{"formula": "baddeleyite-type hafnium oxide", "case": "Ba(Hf)–Sn(Hf) complex", "xc": "HSE06 hybrid DFT", "magnetic moment (q = -1) [Bohr magnetons]": 1, "magnetic moment (q = -2) [Bohr magnetons]": 0}